DFT results

Crystal	Space group	Case	Functional	Remark	Static relative permittivity	experimental value
CdZnSSe	Pmm2	-	GGA-PBE	doubtful	10.8	-
Ti2MgCaO6	R3, No. 146	-	r²SCAN	-	26.2	-
alpha-AlLiO2	-	-	GGA-PBEsol	-	11.3	-
Si2GeN4	P1, No. 1	under uniaxial strain of +1% in the [010] direction, other dimensions fixed	GGA-PBEsol	-	8.8	-
InGaAl2N4	Pmm2	-	GGA-PBEsol	-	10.1	-
SrTl2O2	P-3m1, No. 164	-	r²SCAN	-	19.4	-
Be4MgS5	Cmc21, No. 36	-	r²SCAN	-	7.3	-
AlSc2N3	Imm2, No. 44	-	GGA-PBEsol	-	11.8	-
Sr2NF	R-3m, No. 166	-	r²SCAN	-	20.4	-
ZnCa3O4	R-3m, No. 166	-	GGA-PBE	-	25.6	-
ZrNa6O5	I4mm, No. 107	-	r²SCAN	-	8.0	-
TiO2	Fd-3m, No. 227	-	GGA-PBEsol	-	7.1	TiO2 (rutile, P42/mnm): static permittivity 100 (ceramic)
KGe5As5P2	Pmc21, No. 26	-	r2SCAN+rVV10	-	9.1	-
ordered GaP0.5As0.5	Pmn21, No. 31	ε_biax = -2% in the (001) plane	r²SCAN	-	12.1	-
ZnSiN2	R3m, No. 160	-	GGA-PBE	doubtful	11.3	-
Ge2SiC3	Cmc21, No. 36	-	r²SCAN	-	10.4	-